According to r2SCAN, NiPt₂ in Cmcm, orthorhombic has a plasma frequency of 5.15 eV, a rms Fermi velocity of 3.80 ×10⁵ m/s, a resistivity times mean free path of 8.16 ×10⁻¹⁶ Ω m², a lowest plasma frequency of 4.37 eV, a highest plasma frequency of 5.61 eV and a resistivity times mean free path along best axis of 6.96 ×10⁻¹⁶ Ω m².
According to r2SCAN, Hf2Rh3Ga in P-3m1 has a plasma frequency of 3.33 eV, a rms Fermi velocity of 2.87 ×10⁵ m/s, a resistivity times mean free path of 14.0 ×10⁻¹⁶ Ω m², a lowest plasma frequency of 3.31 eV, a highest plasma frequency of 3.39 eV and a resistivity times mean free path along best axis of 13.2 ×10⁻¹⁶ Ω m².
According to r2SCAN, Ir2ZrIn in I4/mmm has a plasma frequency of 5.22 eV, a rms Fermi velocity of 8.73 ×10⁵ m/s, a resistivity times mean free path of 16.0 ×10⁻¹⁶ Ω m², a lowest plasma frequency of 2.26 eV, a highest plasma frequency of 8.45 eV and a resistivity times mean free path along best axis of 6.22 ×10⁻¹⁶ Ω m².
At the r2SCAN level, La2Ir4InSn3 in P-4m2 shows a plasma frequency of 3.64 eV, a rms Fermi velocity of 4.01 ×10⁵ m/s, a resistivity times mean free path of 16.3 ×10⁻¹⁶ Ω m², a lowest plasma frequency of 2.83 eV, a highest plasma frequency of 3.98 eV and a resistivity times mean free path along best axis of 14.1 ×10⁻¹⁶ Ω m².
According to r2SCAN, Y4Rh9Ga5 in R-3m has a plasma frequency of 3.13 eV, a rms Fermi velocity of 3.53 ×10⁵ m/s, a resistivity times mean free path of 20.2 ×10⁻¹⁶ Ω m², a lowest plasma frequency of 2.13 eV, a highest plasma frequency of 4.50 eV and a resistivity times mean free path along best axis of 11.5 ×10⁻¹⁶ Ω m².
At the r2SCAN level, Mg₆CdIn in P-6m2, hexagonal shows a plasma frequency of 5.92 eV, a rms Fermi velocity of 9.24 ×10⁵ m/s, a resistivity times mean free path of 13.8 ×10⁻¹⁶ Ω m², a lowest plasma frequency of 5.79 eV, a highest plasma frequency of 5.99 eV and a resistivity times mean free path along best axis of 13.7 ×10⁻¹⁶ Ω m².
According to r2SCAN, Ca₂YAu₂ in P4/mbm, tetragonal has a plasma frequency of 2.59 eV, a rms Fermi velocity of 3.35 ×10⁵ m/s, a resistivity times mean free path of 27.0 ×10⁻¹⁶ Ω m², a lowest plasma frequency of 2.24 eV, a highest plasma frequency of 3.18 eV and a resistivity times mean free path along best axis of 18.9 ×10⁻¹⁶ Ω m².
At the r2SCAN level, YCo₃Ga₂ in Cmmm, orthorhombic shows a plasma frequency of 1.81 eV, a rms Fermi velocity of 2.34 ×10⁵ m/s, a resistivity times mean free path of 38.2 ×10⁻¹⁶ Ω m², a lowest plasma frequency of 1.56 eV, a highest plasma frequency of 1.99 eV and a resistivity times mean free path along best axis of 33.5 ×10⁻¹⁶ Ω m².
At the r2SCAN level, CrAlSi in Fdd2, orthorhombic shows a plasma frequency of 2.71 eV, a rms Fermi velocity of 4.14 ×10⁵ m/s, a resistivity times mean free path of 30.1 ×10⁻¹⁶ Ω m², a lowest plasma frequency of 2.65 eV, a highest plasma frequency of 2.74 eV and a resistivity times mean free path along best axis of 27.3 ×10⁻¹⁶ Ω m².
At the r2SCAN level, La₂YCo in Pnma, orthorhombic shows a plasma frequency of 1.54 eV, a rms Fermi velocity of 1.71 ×10⁵ m/s, a resistivity times mean free path of 38.5 ×10⁻¹⁶ Ω m², a lowest plasma frequency of 1.50 eV, a highest plasma frequency of 1.64 eV and a resistivity times mean free path along best axis of 35.0 ×10⁻¹⁶ Ω m².
At the r2SCAN level, TiW in Pmmn, orthorhombic shows a plasma frequency of 4.72 eV, a rms Fermi velocity of 3.70 ×10⁵ m/s, a resistivity times mean free path of 9.02 ×10⁻¹⁶ Ω m², a lowest plasma frequency of 2.96 eV, a highest plasma frequency of 5.87 eV and a resistivity times mean free path along best axis of 5.73 ×10⁻¹⁶ Ω m².
At the r2SCAN level, Ni₅ZnGa₂ in Cmmm, orthorhombic shows a plasma frequency of 3.16 eV, a rms Fermi velocity of 4.04 ×10⁵ m/s, a resistivity times mean free path of 22.3 ×10⁻¹⁶ Ω m², a lowest plasma frequency of 2.63 eV, a highest plasma frequency of 3.88 eV and a resistivity times mean free path along best axis of 16.4 ×10⁻¹⁶ Ω m².
According to r2SCAN, MgPt₃Si₂ in C2/m, monoclinic has a plasma frequency of 3.53 eV, a rms Fermi velocity of 5.17 ×10⁵ m/s, a resistivity times mean free path of 22.4 ×10⁻¹⁶ Ω m², a lowest plasma frequency of 1.98 eV, a highest plasma frequency of 4.32 eV and a resistivity times mean free path along best axis of 15.1 ×10⁻¹⁶ Ω m².
At the r2SCAN+rVV10 level, La₆As₂P₃S in C2/m, monoclinic shows a plasma frequency of 2.79 eV, a rms Fermi velocity of 6.37 ×10⁵ m/s, a resistivity times mean free path of 40.9 ×10⁻¹⁶ Ω m², a lowest plasma frequency of 2.54 eV, a highest plasma frequency of 2.97 eV and a resistivity times mean free path along best axis of 36.5 ×10⁻¹⁶ Ω m².
At the r2SCAN level, V2Pd9Al in P4/mmm shows a plasma frequency of 3.27 eV, a rms Fermi velocity of 3.18 ×10⁵ m/s, a resistivity times mean free path of 16.3 ×10⁻¹⁶ Ω m², a lowest plasma frequency of 1.73 eV, a highest plasma frequency of 3.81 eV and a resistivity times mean free path along best axis of 12.3 ×10⁻¹⁶ Ω m².
At the r2SCAN level, Y₂InB₂ in Cmmm, orthorhombic shows a plasma frequency of 4.64 eV, a rms Fermi velocity of 5.39 ×10⁵ m/s, a resistivity times mean free path of 13.5 ×10⁻¹⁶ Ω m², a lowest plasma frequency of 2.46 eV, a highest plasma frequency of 6.42 eV and a resistivity times mean free path along best axis of 7.28 ×10⁻¹⁶ Ω m².
According to r2SCAN, Sr₂ZrPt₄Sn₃ in P-4m2, tetragonal has a plasma frequency of 3.14 eV, a rms Fermi velocity of 3.97 ×10⁵ m/s, a resistivity times mean free path of 21.8 ×10⁻¹⁶ Ω m², a lowest plasma frequency of 1.49 eV, a highest plasma frequency of 3.69 eV and a resistivity times mean free path along best axis of 16.2 ×10⁻¹⁶ Ω m².
According to r2SCAN, LaRh₆Sn₃Si in P-6m2, hexagonal has a plasma frequency of 3.03 eV, a rms Fermi velocity of 3.52 ×10⁵ m/s, a resistivity times mean free path of 21.9 ×10⁻¹⁶ Ω m², a lowest plasma frequency of 2.97 eV, a highest plasma frequency of 3.13 eV and a resistivity times mean free path along best axis of 21.8 ×10⁻¹⁶ Ω m².
At the r2SCAN level, Rh₂ZnAl₈ in C2/m, monoclinic shows a plasma frequency of 4.54 eV, a rms Fermi velocity of 7.80 ×10⁵ m/s, a resistivity times mean free path of 19.6 ×10⁻¹⁶ Ω m², a lowest plasma frequency of 3.87 eV, a highest plasma frequency of 5.51 eV and a resistivity times mean free path along best axis of 13.1 ×10⁻¹⁶ Ω m².
According to r2SCAN, Y₂NS in P6₃/mmc, hexagonal has a plasma frequency of 3.90 eV, a rms Fermi velocity of 5.25 ×10⁵ m/s, a resistivity times mean free path of 17.7 ×10⁻¹⁶ Ω m², a lowest plasma frequency of 2.09 eV, a highest plasma frequency of 4.55 eV and a resistivity times mean free path along best axis of 13.1 ×10⁻¹⁶ Ω m².
At the r2SCAN level, Sr₇Sn₃N₂ in Cmmm, orthorhombic shows a plasma frequency of 1.40 eV, a rms Fermi velocity of 4.17 ×10⁵ m/s, a resistivity times mean free path of 115 ×10⁻¹⁶ Ω m², a lowest plasma frequency of 0.56 eV, a highest plasma frequency of 1.88 eV and a resistivity times mean free path along best axis of 64.9 ×10⁻¹⁶ Ω m².
At the r2SCAN level, Y₃TiNi₈ in R3m, rhombohedral shows a plasma frequency of 2.44 eV, a rms Fermi velocity of 2.21 ×10⁵ m/s, a resistivity times mean free path of 19.7 ×10⁻¹⁶ Ω m², a lowest plasma frequency of 2.10 eV, a highest plasma frequency of 2.59 eV and a resistivity times mean free path along best axis of 17.6 ×10⁻¹⁶ Ω m².
According to r2SCAN, Ba₄SrIn₂ in R-3m, rhombohedral has a plasma frequency of 1.78 eV, a rms Fermi velocity of 2.39 ×10⁵ m/s, a resistivity times mean free path of 40.0 ×10⁻¹⁶ Ω m², a lowest plasma frequency of 1.54 eV, a highest plasma frequency of 1.89 eV and a resistivity times mean free path along best axis of 36.7 ×10⁻¹⁶ Ω m².
According to r2SCAN, Sc3MgFe in Pmma has a plasma frequency of 2.18 eV, a rms Fermi velocity of 2.28 ×10⁵ m/s, a resistivity times mean free path of 27.3 ×10⁻¹⁶ Ω m², a lowest plasma frequency of 1.91 eV, a highest plasma frequency of 2.53 eV and a resistivity times mean free path along best axis of 25.0 ×10⁻¹⁶ Ω m².
According to r2SCAN, Sc₃ZnN in Cmmm, orthorhombic has a plasma frequency of 1.07 eV, a rms Fermi velocity of 1.43 ×10⁵ m/s, a resistivity times mean free path of 70.8 ×10⁻¹⁶ Ω m², a lowest plasma frequency of 0.89 eV, a highest plasma frequency of 1.16 eV and a resistivity times mean free path along best axis of 56.9 ×10⁻¹⁶ Ω m².
According to r2SCAN, ScMoGe in Pnma, orthorhombic has a plasma frequency of 2.98 eV, a rms Fermi velocity of 3.67 ×10⁵ m/s, a resistivity times mean free path of 21.1 ×10⁻¹⁶ Ω m², a lowest plasma frequency of 2.43 eV, a highest plasma frequency of 3.57 eV and a resistivity times mean free path along best axis of 14.1 ×10⁻¹⁶ Ω m².
According to r2SCAN, ScRh₅ in Cmmm, orthorhombic has a plasma frequency of 4.91 eV, a rms Fermi velocity of 3.54 ×10⁵ m/s, a resistivity times mean free path of 7.84 ×10⁻¹⁶ Ω m², a lowest plasma frequency of 3.70 eV, a highest plasma frequency of 5.45 eV and a resistivity times mean free path along best axis of 6.56 ×10⁻¹⁶ Ω m².
According to r2SCAN, Sr2IrO4 in I4/mmm has a plasma frequency of 2.67 eV, a rms Fermi velocity of 3.52 ×10⁵ m/s, a resistivity times mean free path of 26.0 ×10⁻¹⁶ Ω m², a lowest plasma frequency of 0.20 eV, a highest plasma frequency of 3.27 eV and a resistivity times mean free path along best axis of 17.4 ×10⁻¹⁶ Ω m².
According to r2SCAN, Rh₂ZnSn₂ in P4/mbm, tetragonal has a plasma frequency of 3.87 eV, a rms Fermi velocity of 6.41 ×10⁵ m/s, a resistivity times mean free path of 22.4 ×10⁻¹⁶ Ω m², a lowest plasma frequency of 3.49 eV, a highest plasma frequency of 4.53 eV and a resistivity times mean free path along best axis of 16.5 ×10⁻¹⁶ Ω m².
At the r2SCAN level, Ca₅Ga₂Sn₅ in C2/m, monoclinic shows a plasma frequency of 3.02 eV, a rms Fermi velocity of 4.68 ×10⁵ m/s, a resistivity times mean free path of 27.6 ×10⁻¹⁶ Ω m², a lowest plasma frequency of 2.40 eV, a highest plasma frequency of 3.39 eV and a resistivity times mean free path along best axis of 22.3 ×10⁻¹⁶ Ω m².
At the r2SCAN level, Ti₄InSiN₂ in P-6m2, hexagonal shows a plasma frequency of 3.92 eV, a rms Fermi velocity of 3.80 ×10⁵ m/s, a resistivity times mean free path of 14.2 ×10⁻¹⁶ Ω m², a lowest plasma frequency of 2.73 eV, a highest plasma frequency of 4.40 eV and a resistivity times mean free path along best axis of 11.8 ×10⁻¹⁶ Ω m².
At the r2SCAN level, Yb3AuIn3Ge2 in P-62m shows a plasma frequency of 2.15 eV, a rms Fermi velocity of 3.23 ×10⁵ m/s, a resistivity times mean free path of 36.7 ×10⁻¹⁶ Ω m², a lowest plasma frequency of 1.97 eV, a highest plasma frequency of 2.23 eV and a resistivity times mean free path along best axis of 35.2 ×10⁻¹⁶ Ω m².